First-principles data

## PaPuO6 (I4/m)
r²SCAN results
electron band mass: 8.70 m0

## Sc4GeSiN2 (P-6m2)
r²SCAN results
hyperbolic bandwidth: 0.00 eV
absorptive part ε_2 of the interband dielectric function averaged from 800 to 2500 nm: 26

## Dy2OS2 (P21/c), sulfur self-interstitial (S_{i})
HSE results
remark: 4f levels left out
(0/+2) transition level above the valence band: 0.50 eV
(0/+2) transition level below the conduction band: 3.05 eV
(-2/0) transition level above the valence band: 2.54 eV
(-2/0) transition level below the conduction band: 1.00 eV

## Th2PON (P3m1)
r²SCAN results
Th-projected mean phonon frequency: 120 cm⁻¹
P-projected mean phonon frequency: 252 cm⁻¹
O-projected mean phonon frequency: 358 cm⁻¹
N-projected mean phonon frequency: 421 cm⁻¹

## RbY2AgS4 (Cmcm)
r2SCAN+rVV10 results
⟨q_Bader⟩(Rb): 0.81 e
⟨q_Bader⟩(Ag): 0.26 e
⟨q_Bader⟩(Y): 2.03 e
⟨q_Bader⟩(S): -1.28 e

## A15 Nb3Si (Pm-3n)
HSE results
DOS near E_F (about ±0.4 eV): 0.827 states/eV per atom

## melt-quenched amorphous As39Sb24Se37
r2SCAN+rVV10 results
remark: a learned potential made the glass
density ρ: 5.08 g/cc

## Cs2PtH6 (Fm-3m)
r²SCAN results
one-dimensional r.m.s. amplitude of vibration of cesium atoms at 298 K: 0.177 Å
one-dimensional r.m.s. amplitude of vibration of platinum atoms at 298 K: 0.155 Å
one-dimensional r.m.s. amplitude of vibration of hydrogen atoms at 298 K: 0.220 Å